Computed values

Crystal, Space group, Theory, Remark, Result
TiSrO3, Imma, Hartree-Fock, doubtful, conventional cell volume 238.9 Å³; number of formula units Z 4
CdGe2SiP4, Fmm2, r2SCAN, -, unit cell volume (32 atoms) 654.6 Å³
ordered Ba0.5Ca0.5HfO3, Imm2, MACE-MPA-0 (machine-learned potential), -, unit cell volume 280.2 Å³; number of atoms in the cell 20
Al2BiGa5O12, R3, PBEsol, -, "unit cell volume (hexagonal axes, 60 atoms) 605.5 Å³"
Bi2Ba8O11, Cm, r2SCAN, -, unit-cell volume (Z = 2) 853.0 Å³
W3TiS2Se6, Pm, PBE+D3(BJ), -, volume of the unit cell (Z = 1) 234.0 Å³; volume per atom 19.50 Å³
Pa2SbN2, I4/mmm, r2SCAN, -, cell volume (10 atoms) 190.3 Å³; volume per atom 19.03 Å³
TiSiC2, R3m, PBEsol, -, volume of the conventional unit cell (hexagonal axes) 138.9 Å³; number of atoms in the cell 12
La4AsTe3, Cmmm, HSE06, -, unit-cell volume (Z = 2) 523.0 Å³
Sn4PtPd5, Immm, r2SCAN, -, volume of the conventional unit cell (Z = 2) 369.2 Å³; volume per atom 18.46 Å³
KNaF2, R-3m, SevenNet-0 (machine-learned potential), -, unit cell volume (hexagonal axes) 292.3 Å³; number of formula units Z 3
Al4RhPt3, Im-3m, MACE-MPA-0 (machine-learned potential), -, volume of the conventional unit cell 229.7 Å³; number of atoms in the cell 16; volume per atom 14.35 Å³
AuPtZr4, P4/mmm, PBEsol, -, volume of the unit cell 119.8 Å³; number of formula units Z 1
Ir2Nb3Ta3, R32, r2SCAN, -, unit cell volume (hexagonal axes) 408.5 Å³; number of formula units Z 3; volume per atom 17.02 Å³
ordered Cd0.8Hg0.2O, I4/m, PBEsol, -, cell volume V 265.9 Å³; number of atoms in the cell 20; volume per atom 13.29 Å³
ReTiSSe3, P3m1, BEEF-vdW, -, volume of the unit cell 129.2 Å³; number of formula units Z 1; volume per atom 21.53 Å³
TaW2N3, Cm, r2SCAN+D3(BJ), -, conventional cell volume 123.3 Å³; number of formula units Z 2
Rh6Ca2B3, Pmm2, r2SCAN, -, cell volume V (Z = 1) 150.6 Å³; volume per atom 13.69 Å³
B2SbAs, P3m1, PET-MAD-S 1.6 (machine-learned potential), -, cell volume 63.52 Å³; number of formula units Z 1
Al4As3P, P3m1, AM05, -, volume of the unit cell 178.9 Å³; number of formula units Z 1
SnAl2PbO6, R32, MACE-MPA-0 (machine-learned potential), -, "cell volume (hexagonal axes, 30 atoms) 331.6 Å³"
Ru6Nb2Ta3Ti, P4mm, BEEF-vdW, -, volume of the unit cell (12 atoms) 190.8 Å³; volume per atom 15.90 Å³
BeCoP, Pnma, r2SCAN, -, volume of the conventional unit cell 118.1 Å³; number of atoms in the cell 12
ZnGaPbSb3, Imm2, r2SCAN+rVV10, -, cell volume V 374.5 Å³; number of formula units Z 2; volume per atom 31.21 Å³